{"formula": "monoclinic KYAl8", "sg": "#12", "xc": "LDA", "cell volume (20 atoms) [Å³]": 406.3, "volume per atom [Å³]": 20.32}
{"formula": "hexagonal LaCuO2", "sg": "#194", "xc": "PBEsol", "cell volume (8 atoms) [Å³]": 141.7, "volume per atom [Å³]": 17.71}